DFT results

- zirconium germanate (ZrGeO4) (I41/a): r2SCAN+rVV10 net moment 0.00 μB/formula unit
- Hf3Au intermetallic (Pm-3n): GGA-PBE total magnetic moment 0.00 μB/formula unit